ordered Sr0.75Ca0.25I0.5Br1.5 (space group C2/m) | r2SCAN+rVV10 | electrons per atom (filled shells, I 5p): 5.7 | band centre from the valence band top (filled shells, I 5p): -0.75 eV | electrons per atom (filled shells, Br 4p): 5.8 | band centre from the valence band top (filled shells, Br 4p): -1.43 eV
C16H8Br6IS12 (space group P-1) | r2SCAN+rVV10 | electrons per atom (filled shells, C 2p): 3.0 | electrons per atom (filled shells, H 1s): 0.6 | band centre from the Fermi level (filled shells, H 1s): -6.46 eV | electrons per atom (filled shells, S 3p): 3.9 | band centre from the Fermi level (filled shells, S 3p): -5.16 eV | electrons per atom (filled shells, I 5p): 4.9
Ac3O10Os2 (space group C2/m) | DFT (r2SCAN) | electrons per atom (filled shells, O 2p): 4.7 | band centre from the Fermi level (filled shells, O 2p): -3.56 eV
ThIn3 (space group Pm-3m) | DFT (r2SCAN) | electrons per atom (filled shells, In 5p): 1.8 | band centre from the Fermi level (filled shells, In 5p): -2.82 eV